* TaPt₆Zn (space group No. 123): r²SCAN formation energy -0.6 eV per atom
* C₁₁H₁₁ClN₂O₂S (space group No. 2): r²SCAN+rVV10 elastic constant (C24) 1.1 GPa, elastic constant (C25) -1.6 GPa, elastic constant (C26) 5.2 GPa, elastic constant (C34) 1.5 GPa, elastic constant (C35) -1.2 GPa, elastic constant (C36) 1.3 GPa
* Mg8Zn (space group I4/mmm): r²SCAN reflectance (450 nm) 91 %, reflectance (550 nm) 91 %, reflectance (633 nm) 91 %, reflectance (650 nm) 91 %
* MnFe (space group No. 74): r²SCAN shear modulus 70.8 GPa, Young's modulus 176 GPa, Poisson ratio 0.25, density 7.17 g/cm³, hydrostatic bulk modulus 114 GPa, universal anisotropy index 2.8